LiAgSe (space group F-43m) was studied in r²SCAN, where its total magnetic moment per formula unit equals 0.00 μB.
Within r2SCAN+D4, aluminium telluride (space group R-3m) is found to have a total magnetic moment per formula unit of 0.00 μB.
Within PBE, BaMnSb2 (space group I4/mmm) is found to have a total magnetic moment per formula unit of 0.00 μB.
Within rVV10, HfTiBr5I (space group Cm) (remark: another spin order may be lower) is found to have a total magnetic moment per formula unit of 0.82 μB.
Within HSE06, CeHf3O8 (space group P-1) is found to have a total magnetic moment per formula unit of 0.00 μB.
Within PBEsol, Mg2ScTi2VN6 (space group P3m1) is found to have a total magnetic moment per formula unit of 0.00 μB.
Within r2SCAN+rVV10, barium bromide (space group P-3m1) is found to have a total magnetic moment per formula unit of 0.00 μB.
Within PBE0, La5Ta2O12 (space group C2/m) is found to have a total magnetic moment per formula unit of 0.00 μB.
Within r²SCAN, AuScTe (space group R-3m) is found to have a total magnetic moment per formula unit of 0.00 μB.
Within r²SCAN, Y9Mg3C2 (space group P-3m1) is found to have a total magnetic moment per formula unit of 1.8 μB.
Rb3Mg2Cl2F9 (space group I4/mmm) was studied in r2SCAN+rVV10, where its total magnetic moment per formula unit equals 0.00 μB.
RbSr2Tl (space group Fm-3m) was studied in r²SCAN, where its total magnetic moment per formula unit equals 0.00 μB.
Within r2SCAN+rVV10, CsBi(SO4)2 (space group R-3) is found to have a total magnetic moment per formula unit of 0.00 μB.
Within r²SCAN, Cs2CaCl4 (space group I4/mmm) is found to have a total magnetic moment per formula unit of 0.00 μB.
Within r2SCAN+rVV10, SnGe4Te5 (space group I4/mmm) is found to have a total magnetic moment per formula unit of 0.00 μB.
Within r2SCAN+rVV10, La2Ge2S (space group R-3m) is found to have a total magnetic moment per formula unit of 0.00 μB.